Simulation summary

crystal; space group; system; method; remark; result
Si2N2O; Cmc21; F on O's site next to a vacancy of Si; HSE06; the host may rearrange around F_O–v_Si(0); net spin magnetic moment ms at defect charge 0 1 μ_B
zinc blende SiGe; F-43m; V_{Si}-As_{Si} associate, compositionally ordered alloy; HSE06; "As_Si–v_Si(0) can rearrange into a lower defect; another spin is within 0.1 eV"; net spin magnetic moment ms at defect charge 0 1 μ_B
elemental silicon; -; Sn_{Si}-Ga_{Si} associate; HSE06; -; "net spin magnetic moment ms at defect charge 0 1 μ_B; net spin magnetic moment ms at defect charge -1 0 μ_B"
monoclinic ZrO2; P21/c; Ta on Zr's site; HSE06; -; "net spin magnetic moment ms at defect charge +1 0 μ_B; net spin magnetic moment ms at defect charge 0 1 μ_B"
low quartz (silicon(IV) oxide); -; V_{O}-P_{Si} associate; HSE06; -; "net spin magnetic moment ms at defect charge +1 0 μ_B; net spin magnetic moment ms at defect charge 0 1 μ_B"